Computed values

Crystal, Space group, Method, Result
Al2ScYN4, R-3m, DFT-PBEsol, cell volume V (hexagonal axes) 252.1 Å³; number of atoms in the cell 24
Ta3WMo4Ru4Pt4, Immm, DFT-PBEsol, cell volume V 479.6 Å³; number of atoms in the cell 32; volume per atom 14.99 Å³
InMg3, P6_3/mmc, DFT-r2SCAN, cell volume V 177.8 Å³; number of atoms in the cell 8
Ga4TeSeS2, P1, r²SCAN+D3(BJ), cell volume V 395.7 Å³; number of formula units Z 2; volume per atom 24.73 Å³
NaZn4SbTe3, P63mc, DFT-r2SCAN, cell volume V (Z = 2) 489.1 Å³
Nb2ZrY2B10, P6mm, DFT-r2SCAN, cell volume V 156.0 Å³; number of atoms in the cell 15
RbCsTe2, Pmc2_1, DFT-PBEsol, cell volume V 323.8 Å³; number of formula units Z 2
ZnO2, Fm-3m, DFT (LDA), cell volume V (Z = 4) 112.5 Å³
Pb2Zn2AsP2Sb, C2, PET-MAD-S 1.6 (machine-learned potential), cell volume V 425.3 Å³; number of atoms in the cell 16
CdRbP, P-6m2, HSEsol, cell volume V (3 atoms) 88.14 Å³
wurtzite InP, P6_3mc, Vashishta (force field), cell volume V 103.4 Å³; number of atoms in the cell 4
Te2Se, C2, PBE+D3(BJ), cell volume V 174.0 Å³; number of formula units Z 2